## NiUGe in Pnma, orthorhombic
r2SCAN results
−ΔE_rxn with H2O(s): 3.35 eV per molecule